Crystal  Symmetry  Theory  Conventional cell volume [Å³]  Number of formula units Z
NaBeAs  P4/nmm  DFT-HSE06  103.4  2